Pb6CdSTe6 [R3m]
functional: MACE-MPA-0 (machine-learned potential)
unit cell volume (hexagonal axes): 1394 Å³
number of formula units Z: 3

YMgCu10 [Pmmm]
functional: r2SCAN meta-GGA
cell volume V (Z = 1): 168.6 Å³

CdScSe2 [P4/mmm]
functional: PET-OMat-S (machine-learned potential)
volume of the unit cell (4 atoms): 90.92 Å³

cubic NaCaTlSn [F-43m, No. 216]
functional: r2SCAN meta-GGA
volume of the unit cell (16 atoms): 443.7 Å³
volume per atom: 27.73 Å³

wurtzite CdSe [P63mc]
functional: DFT-LDA
cell volume V (4 atoms): 110.2 Å³

La2AcTaNb2O12 [Cc]
functional: HSEsol
unit cell volume (72 atoms): 969.8 Å³
volume per atom: 13.47 Å³

trigonal Al3GaN4 [P3m1, No. 156]
functional: MACE-MPA-0 (machine-learned potential)
cell volume V (8 atoms): 87.49 Å³

Sc6Ga2N [Fm-3m]
functional: DFT-LDA
conventional cell volume (36 atoms): 631.1 Å³
volume per atom: 17.53 Å³